First-principles data

Compound, Symmetry, Case, Method, Remark, Result
pseudobrookite Sc2TiO5, -, -, rigid-ion Morse (force field), without LO-TO splitting, highest zone-center phonon frequency 871 cm⁻¹
In2GaAlAs4, "P-4m2, tetragonal", with the lattice vectors of In2GaAlSb4, PBEsol, -, lowest optical phonon at the zone centre (negative if imaginary) 48.17 cm⁻¹
CrMnAs2, P-3m1, -, r2SCAN, -, magnetisation 1.16 T; spin polarisation at Fermi level 55 %
TlIn3H4Te4, P1, -, rVV10, -, formation energy -0.13 eV per atom
NiTeSe4, "C2/m, monoclinic", -, HSE06, -, calculated band gap 0.00 eV
HfTa2WO10, "P4, tetragonal", with the lattice vectors of HfV2WO10, HSE06, without LO-TO splitting, highest zone-center phonon frequency 1042 cm⁻¹
Lu2Si2O7, C2/m, -, "PBEsol, at the ground state's structure", -, estimated depth of Ce³⁺'s 5d level below the conduction band 0.40 eV
Ca8Mg2Pd, "C2/m, monoclinic", -, r2SCAN, -, reflectance (450 nm) 48 %; reflectance (550 nm) 70 %; reflectance (633 nm) 73 %; reflectance (650 nm) 73 %
C16H36N4NiO4P2S4, "P-1, triclinic", -, r2SCAN+rVV10, -, "electrons per atom (filled shells, C 2p) 2.9; band centre from the valence band top (filled shells, C 2p) -5.61 eV; electrons per atom (filled shells, P 3p) 1.3; band centre from the valence band top (filled shells, P 3p) -7.21 eV; electrons per atom (filled shells, O 2p) 4.5; band centre from the valence band top (filled shells, O 2p) -5.37 eV"
Li2H4TeO6, "C2/c, monoclinic", -, r2SCAN+rVV10, -, energy above hull 0.0 meV/atom; cohesive energy 3.91 eV/atom; density 3.75 g/cm³; formation energy with spin-orbit coupling -1.430 eV/atom
Nb5Pd, "P4/mmm, tetragonal", -, PET-OMAD-S (machine-learned potential), -, shear modulus (Hill average) 34.88 GPa; Young's modulus (Hill average) 97.66 GPa; elastic constant C11 209.6 GPa; elastic constant C12 147.2 GPa; elastic constant C13 134.4 GPa; elastic constant C33 213.7 GPa
Hf5Nb3CN7, "Pm, monoclinic", "neutral Nb-site vacancy (site 3 of 3), 32 atoms/cell", PBEsol, -, density of states within about 0.4 eV of the Fermi level 0.292 states/eV per atom
PdTeO3, P21/m, "sheet, 2 layers", rVV10, -, mean electron effective mass 1.39 electron masses
ThTl3, "Pm-3m, cubic", -, r2SCAN, -, logarithmic mean energy of the phonons that couple in r2SCAN 7.6 meV; London penetration depth without defects in r2SCAN 36 nm; coherence length without defects in r2SCAN 2742 nm; product of λ and the phonons' mean square energy 33 meV²
FeSc2TiO6, "P1, triclinic", -, r2SCAN+U, -, electron density of states mass 9.4 m_e; effective density of conduction states at 300 K 7.3e+20 per cm³; distance to the next conduction band of its spin 0.01 eV; hole mass 18 m_e; hole density of states mass 20 m_e; effective density of valence states at 300 K 2.3e+21 per cm³
Ca2HfTiN4, P2/m, -, r2SCAN, -, mean electron effective mass 0.35 electron masses